Computed values

| Crystal | Space group | Case | Method | Remark | Result | experiment |
|---|---|---|---|---|---|---|
| monoclinic Na₂BeB₂O₅ | C2/c | at 600 K | r2SCAN | - | lattice thermal conductivity within one 100 nm grain (a) 2.0 W/(m K); lattice thermal conductivity within one 100 nm grain (b) 1.9 W/(m K); lattice thermal conductivity within one 100 nm grain (c) 1.3 W/(m K) | - |
| TaN(100) contact to single-layer PtTe₂ | - | - | r2SCAN+rVV10 | the sheet didn't stay whole | spacing 2.81 Å; work function of the contact 3.15 eV; change of vacuum level on adding the sheet 1.37 eV | - |
| rhombohedral InAl₂P₃ | R3 | Ge-for-Al substitution (site 1 of 2), 1 in 16 | LDA | doubtful: it includes the strain energy of another functional's geometry | substitution energy 2.02 eV | - |
| Ti2MoZr6N3 | C2/m | -2% uniaxial strain along [010] | r2SCAN | - | density of states within about 0.4 eV of the Fermi level 0.683 states/eV per atom; energy relative to the unstrained cell 3.032 meV/atom; uniaxial stress, positive in tension -2.779 GPa | - |
| trigonal Sm₂O₂(CN₂) | P-3m1 | S-for-N substitution | HSE06 | further charges may be stable; 4f levels left out | transition level above valence band (+1/0) 2.99 eV; transition level below conduction band (+1/0) 2.06 eV; transition level above valence band (0/-1) 3.05 eV; transition level below conduction band (0/-1) 2.00 eV | - |
| cubic AgAl₅S₈ | F-43m | - | r2SCAN | - | energy above hull 27 meV/atom; cohesive energy 4.30 eV/atom; density 3.20 g/cm³ | Ag0.5Al2.5S4 (alloy, spinel, Fd-3m): density = 3.26 g/cm³ (X-ray density) |
| baddeleyite (ZrO₂) | - | complex formed by a Mg-for-Zr substitution and a Ta-for-Zr substitution | PBE0 | the host may rearrange around Mg_Zr–Ta_Zr(+2); the host may rearrange around Mg_Zr(+1) | binding energy (positive if they attract) (Mg_Zr(+1) + Ta_Zr(+1) → Mg_Zr–Ta_Zr(+2)) 0.04 eV | - |
| tetragonal BaCdSbF(102) | P4/nmm | CdF-terminated, with Sb beneath, from the bulk band edges | r2SCAN+rVV10 | - | surface ionization energy 3.64 eV | - |
| Ba4CaS5 | R-3m | (10-14) surface, ending in S over Ba, S and Ba, from the bulk band edges | r2SCAN+rVV10 | - | surface electron affinity 2.97 eV | - |
| orthorhombic Mn₃RuN | Pmmm | - | r2SCAN | - | volume 11.8 Å³/atom | - |
| rhombohedral CaTlSeCl | R3m | - | rVV10 | - | lowest optical phonon at the zone centre (negative if imaginary) 58.86 cm⁻¹ | - |
| triclinic HgVO₃ | P-1 | at 300 K | r2SCAN+rVV10 | - | frequency below which heat is carried in 100 nm grains (50%) 110 cm-1; frequency below which heat is carried in 100 nm grains (90%) 536 cm-1 | - |
| tetragonal HgGaAlGeAs₄ | P-42₁m | - | r2SCAN | - | volume 24.0 Å³/atom | - |
| trigonal CoAs₂O₆ | P-31m | - | r2SCAN+U | without LO-TO splitting | highest zone-center phonon 742 cm-1 | - |
| triclinic KTlFe₂Br₈ | P-1 | - | r2SCAN+U+rVV10 shifted to the HSE06 gap | - | onset of direct absorption at 1 per μm 3.02 eV; computed onset above band gap 0.07 eV; onset of direct absorption at 10 per μm 3.15 eV; direct absorption at 589 nm 0.00 per μm; efficiency of an ideal solar cell 0.5 μm thick by direct absorption 4.4 % | - |
| triclinic C₈H₆N₂O₅W | P-1 | - | r2SCAN+rVV10 | - | mean Bader basin volume (W) 13.3 Å³; mean Bader basin volume (C) 10.3 Å³; mean Bader basin volume (O) 18.9 Å³; mean Bader basin volume (N) 13.3 Å³; mean Bader basin volume (H) 5.7 Å³ | - |
| orthorhombic ordered CdTe₀.₇₅Se₀.₂₅ | Pmm2 | - | r2SCAN | - | density 5.64 g/cm³; energy above competing phases 8 meV/atom; cohesive energy 2.31 eV/atom | - |
| Cs3RbHg2Sn2 | Pm | K substituting for Rb, 1 in 4 | HSE06 | - | substitution energy 0.02 eV | - |
| MgCoF6 | R-3 | - | r2SCAN+U | - | mean phonon frequency (Mg) 316 cm-1; mean phonon frequency (Co) 393 cm-1; mean phonon frequency (F) 337 cm-1 | - |
| Bi2GeTeO8 | P2/c | - | r2SCAN | - | volume 13.7 Å³/atom | - |
| BiFeO₃(11-20)/trigonal Si₃N₄(10-10) | - | - | r2SCAN+rVV10 with HSE06 band edges | - | valence offset (film less substrate) -0.199 eV; conduction offset (film less substrate) -2.96 eV | - |
| monoclinic Li₃Ba₂NbN₄ | C2/c | - | HSE06 | - | electronic permittivity 5.24; lowest optical vibration at Γ 38 cm⁻¹; highest vibration at Γ, with the longitudinal shift 836 cm⁻¹ | - |
| tetragonal Ca₂Au₃Zn₄Sn | P-4m2 | neutral interstitial B, 30-atom cell | r2SCAN+rVV10 | - | density of states within about 0.4 eV of the Fermi level 0.370 states/eV per atom | - |
| tetragonal BaPdCuGe₂ | I-4m2 | - | r2SCAN | - | electrons per atom (filled shells, Ba 5p) 6.0; band centre from the Fermi level (filled shells, Ba 5p) -13.34 eV; electrons per atom (filled shells, Pd 4d) 9.3; band centre from the Fermi level (filled shells, Pd 4d) -3.43 eV; electrons per atom (filled shells, Cu 3d) 9.7; band centre from the Fermi level (filled shells, Cu 3d) -3.15 eV | - |
| tetragonal BaLaMn₂Se₅ | P4/mmm | - | r2SCAN+rVV10 | - | band centre from the Fermi level (filled shells, Mn 3d) -3.11 eV; electrons per atom (filled shells, Se 4p) 4.9; band centre from the Fermi level (filled shells, Se 4p) -2.51 eV | - |
| monoclinic CaNiSn | C2/m | - | r2SCAN | - | unscreened plasma energy of free electrons 3.63 eV; least unscreened plasma energy over polarisations 2.77 eV; lowest plasmon 12.40 eV; plasmonic quality −ε1/ε2 at 633 nm 0.17; sunlight absorbed by an opaque piece 46 %; daylight through a 10 nm film 37 % | - |
| trigonal NaTlNiF₆ | P-31c | - | HSE06 | - | sizes of the largest moments within atomic spheres (Ni) 1.76 μB | - |
| rhombohedral TlSbF₆ | R-3m | - | r2SCAN | - | bulk over shear modulus 2.80; longitudinal sound speed 2.39 km/s; transverse sound speed 1.18 km/s; mean sound speed 1.32 km/s; Debye temperature 154 K; minimum lattice thermal conductivity 0.40 W/(m K) | - |
| cubic Mo₃Zn₃N | Fd-3m | - | r2SCAN | - | computed band gap 0.00 eV | - |
| monoclinic ordered Mn₂Se₂.₅S₀.₅ | C2/m | - | r2SCAN + SOC | - | magnetic anisotropy constant 0.23 MJ/m³; magnetic anisotropy energy 0.074 meV per magnetic atom; magnetic anisotropy field 0.64 T; magnetic hardness parameter 0.60; bound on the energy product 158 kJ/m³; spin magnetisation 0.89 T | - |
| CaCN₂(01-12) on Rb₂CaH₄(001) | - | - | r2SCAN+rVV10 | - | work of separation 0.348 J/m²; shortest distance across 2.48 Å; interface dipole 0.557 eV | - |
| monoclinic HfTi₂Ni₄As₄ | Pm | - | HSE06 | - | computed band gap 0.00 eV | - |